First-principles data

Mg14ZrCu [P-6m2, no. 187] by r²SCAN → zirconium 4d occupation number per atom 4.1, band center ε_4d − EF of occupied Zr states -1.01 eV, copper 3d occupation number per atom 9.9, band center ε_3d − EF of occupied Cu states -2.76 eV
Pt2HfO6 [P-31m, no. 162] by r²SCAN → platinum 5d occupation number per atom 7.6, Pt 5d-band center vs. VBM (occupied states) -3.77 eV, hafnium 5d occupation number per atom 1.6, Hf 5d-band center vs. VBM (occupied states) -4.22 eV, oxygen 2p occupation number per atom 4.9, O 2p-band center vs. VBM (occupied states) -3.84 eV
Sr2La2CuMnO8 [Pmmm] by r2SCAN+U → lanthanum 5d occupation number per atom 1.2, band center ε_5d − EF of occupied La states -3.75 eV, lanthanum 4f occupation number per atom 0.2, band center ε_4f − EF of occupied La states -2.96 eV, copper 3d occupation number per atom 9.0, band center ε_3d − EF of occupied Cu states -5.06 eV
SrIn2SnO6 [R3, no. 146] by r²SCAN → indium 5s occupation number per atom 0.6, In 5s-band center vs. VBM (occupied states) -4.59 eV, indium 5p occupation number per atom 0.7, In 5p-band center vs. VBM (occupied states) -2.61 eV, tin 5s occupation number per atom 0.7, Sn 5s-band center vs. VBM (occupied states) -5.73 eV
ScMnGe [P-62m, no. 189] by r²SCAN → scandium 3d occupation number per atom 1.9, band center ε_3d − EF of occupied Sc states -2.11 eV, manganese 3d occupation number per atom 5.6, band center ε_3d − EF of occupied Mn states -3.07 eV, germanium 4s occupation number per atom 1.4, band center ε_4s − EF of occupied Ge states -9.33 eV
dysprosium gallium garnet (Dy3Ga5O12) by r²SCAN → dysprosium 5d occupation number per atom 1.1, Dy 5d-band center vs. VBM (occupied states) -2.36 eV, gallium 4s occupation number per atom 0.5, Ga 4s-band center vs. VBM (occupied states) -5.10 eV, gallium 4p occupation number per atom 0.8, Ga 4p-band center vs. VBM (occupied states) -2.98 eV
Y5Al [P4/mmm, no. 123] by r²SCAN → yttrium 4d occupation number per atom 2.0, band center ε_4d − EF of occupied Y states -1.05 eV, aluminum 3p occupation number per atom 2.3, band center ε_3p − EF of occupied Al states -1.78 eV
Y3AsO7 [Cmcm] by r²SCAN → oxygen 2p occupation number per atom 4.9, O 2p-band center vs. VBM (occupied states) -2.18 eV
Ag2Zn5Ga5 [C2/m, no. 12] by r²SCAN → silver 4d occupation number per atom 9.8, band center ε_4d − EF of occupied Ag states -5.40 eV, zinc 3d occupation number per atom 10, band center ε_3d − EF of occupied Zn states -7.86 eV, gallium 4s occupation number per atom 1.4, band center ε_4s − EF of occupied Ga states -5.93 eV
YPdZnGe2 [I-4m2, no. 119] by r²SCAN → yttrium 4d occupation number per atom 2.2, band center ε_4d − EF of occupied Y states -2.83 eV, palladium 4d occupation number per atom 9.3, band center ε_4d − EF of occupied Pd states -3.82 eV, zinc 3d occupation number per atom 9.9, band center ε_3d − EF of occupied Zn states -8.07 eV
Sb2(SO4)3 [P21/c, no. 14] by r²SCAN → oxygen 2p occupation number per atom 4.9, O 2p-band center vs. VBM (occupied states) -3.24 eV
Rb14Ba2O9 [P-3, no. 147] by r2SCAN+rVV10 → rubidium 4p occupation number per atom 6.0, Rb 4p-band center vs. VBM (occupied states) -11.03 eV, barium 5p occupation number per atom 5.9, Ba 5p-band center vs. VBM (occupied states) -10.84 eV, oxygen 2p occupation number per atom 5.4, O 2p-band center vs. VBM (occupied states) -0.50 eV